DFT results

According to r2SCAN+U, monoclinic FeO8P2Tl (C2/m, #12) has a VB1–VB2 splitting in the spin channel of the VBM of 0.04 eV.
At the DFT-r2SCAN level, hexagonal Nd2RhSi3 (P6/mmm, #191) shows a ħΩ_p of 3.0 eV, an rms Fermi velocity √⟨v_F²⟩ of 0.38 ×10⁶ m/s, a ħω_ln of 18 meV, an Allen–Dynes root-mean-square phonon frequency ω2 of 24 meV, an EPC constant λ × second moment of the phonon energy ⟨ω²⟩ of 260 meV² and a phonon energy ħω where cumulative λ(ω) reaches λ/2 of 17 meV.
According to DFT-r2SCAN, orthorhombic Pt3Si2Y2 (Pbam, #55) has a 4d orbital population per Y atom (occupied states) of 2.2, a normalized first moment of the occupied Y 4d projected density of states about EF of -3.00 eV, a 5d orbital population per Pt atom (occupied states) of 8.9, a normalized first moment of the occupied Pt 5d projected density of states about EF of -3.97 eV, a 3p orbital population per Si atom (occupied states) of 2.9 and a normalized first moment of the occupied Si 3p projected density of states about EF of -4.13 eV.
At the r2SCAN + SOC level, ScMoO4Cl (P4/nmm) shows a spin-orbit-induced spin splitting in the valence band of 0.00 meV, a valence-band spin-splitting coefficient α of 0.00 eV Å, a conduction-band spin splitting of 0.00 meV and a conduction-band spin-splitting coefficient α of 0.00 eV Å.